DFT results

ScAuZn (P-6m2, No. 187) by r2SCAN meta-GGA → cohesive energy 3.61 eV atom⁻¹, density of states at the Fermi energy 0.47 per eV per atom, bare Sommerfeld coefficient 3.33 mJ/(mol K²), D$_{calc}$ 9.47 g cm⁻³, E$_{form}$ (SOC) -0.665 eV atom⁻¹
LaCoNiAs$_2$ (I-4m2, No. 119) by r2SCAN meta-GGA → cohesive energy 4.64 eV atom⁻¹, density of states at the Fermi energy 0.50 per eV per atom, bare Sommerfeld coefficient 5.90 mJ/(mol K²), D$_{calc}$ 7.65 g cm⁻³
HfTiMnIn (P4mm, No. 99) by r2SCAN meta-GGA → cohesive energy 4.35 eV atom⁻¹, density of states at the Fermi energy 0.55 per eV per atom, bare Sommerfeld coefficient 5.12 mJ/(mol K²), D$_{calc}$ 9.07 g cm⁻³, E$_{form}$ (SOC) -0.182 eV atom⁻¹
BaSrCu$_3$AmO$_6$ (P4mm, No. 99) by r2SCAN meta-GGA → cohesive energy 4.92 eV atom⁻¹, density of states at the Fermi energy 0.11 per eV per atom, bare Sommerfeld coefficient 3.2 mJ/(mol K²), D$_{calc}$ 7.20 g cm⁻³, E$_{form}$ (SOC) -2.028 eV atom⁻¹
TiCrMn$_2$ (P4/mmm, No. 123) by r2SCAN meta-GGA → cohesive energy 3.73 eV atom⁻¹, density of states at the Fermi energy 0.65 per eV per atom, bare Sommerfeld coefficient 6.12 mJ/(mol K²), D$_{calc}$ 6.09 g cm⁻³
TiV$_8$ (C2/m, No. 12) by r2SCAN meta-GGA → cohesive energy 4.68 eV atom⁻¹, density of states at the Fermi energy 1.15 per eV per atom, bare Sommerfeld coefficient 24.30 mJ/(mol K²), D$_{calc}$ 5.95 g cm⁻³
KSbO3-type Bi$_3$Ru$_3$O$_{11}$ by r2SCAN meta-GGA → cohesive energy 4.59 eV atom⁻¹, density of states at the Fermi energy 0.21 per eV per atom, bare Sommerfeld coefficient 8.5 mJ/(mol K²), D$_{calc}$ 9.10 g cm⁻³, E$_{form}$ (SOC) -1.153 eV atom⁻¹; vs experiment: density = 8.8 g/cm³ (Bi3GaSb2O11 type, directly measured, not X-ray density)
In$_3$Ga (P4/mmm, No. 123) by r2SCAN meta-GGA → cohesive energy 2.45 eV atom⁻¹, density of states at the Fermi energy 0.44 per eV per atom, bare Sommerfeld coefficient 4.20 mJ/(mol K²), D$_{calc}$ 7.09 g cm⁻³
Hf$_2$AuGa$_3$ (Cm, No. 8) by r2SCAN meta-GGA → cohesive energy 4.62 eV atom⁻¹, density of states at the Fermi energy 0.40 per eV per atom, bare Sommerfeld coefficient 5.64 mJ/(mol K²), D$_{calc}$ 12.09 g cm⁻³, E$_{form}$ (SOC) -0.528 eV atom⁻¹
TiNbMn$_2$ (P4/mmm, No. 123) by r2SCAN meta-GGA → cohesive energy 4.44 eV atom⁻¹, density of states at the Fermi energy 0.50 per eV per atom, bare Sommerfeld coefficient 4.68 mJ/(mol K²), D$_{calc}$ 7.58 g cm⁻³
Ti$_2$Mn$_3$Fe (P6$_3$/mmc, No. 194) by r2SCAN meta-GGA → cohesive energy 4.05 eV atom⁻¹, density of states at the Fermi energy 0.70 per eV per atom, bare Sommerfeld coefficient 9.90 mJ/(mol K²), D$_{calc}$ 6.65 g cm⁻³
Ti$_3$Mn$_8$Ga (Cm, No. 8) by r2SCAN meta-GGA → cohesive energy 3.66 eV atom⁻¹, density of states at the Fermi energy 0.59 per eV per atom, bare Sommerfeld coefficient 16.8 mJ/(mol K²), D$_{calc}$ 6.42 g cm⁻³